| formula | space group | method | average volume per atom [Å³ per atom] |
|---|---|---|---|
| ordered GaAs0.2Sb0.8 | Cm, no. 8 | SOGGA | 27.0 |